HSE06 hybrid DFT gives Cs2Se2 (Pbam, #55) a computed energy gap of 2.27 eV.

r2SCAN+U+rVV10 gives K5CrCl8 (Cmmm, #65) a computed energy gap of 3.10 eV.

HSE06 hybrid DFT predicts that NaCaTi2W2Co4GeAs5 (Pm) has a computed energy gap of 0.79 eV.

In experiments on Xe (solid), the band gap is 9.3 eV (solid, at zero pressure). DD-r2SCANH gives Xe (xenon) (Fmmm, #69) a computed energy gap of 10.16 eV.